We ran PET-OMat-S (machine-learned potential) on Zr2MoSi6 (C222) and found that its VRH shear modulus G is 100.6 GPa, its modulus of elasticity (Hill average) is 243.6 GPa, its Voigt-Reuss-Hill Poisson ratio ν_VRH is 0.211, its isotropic aggregate V_P is 7.188 km s⁻¹, its transverse acoustic velocity v_T in polycrystalline form is 4.351 km s⁻¹ and its elastic Debye temperature θ_D is 574.0 K.